Calculated properties

[r2SCAN+rVV10] zinc-blende boron phosphide: magnetic moment = 0.00 μB/formula unit
[r²SCAN] Ba5Mn5O14 (space group Ama2): magnetic moment = 0.00 μB/formula unit
[SCAN] 1T-vanadium diselenide: magnetic moment = 1.06 μB/formula unit
[PBEsol] Fe4NiAl3 (space group Cmmm) (remark: another spin order may be lower): magnetic moment = 1.31 μB/formula unit